DFT results

- RhCuTe4 [No. 10], uniaxial strain ∥ [100]: +1.6%, transverse dimensions constant: SevenNet-l3i5 (machine-learned potential) energy relative to the unstrained cell 1.109 meV/atom, uniaxial stress, positive in tension 0.866 GPa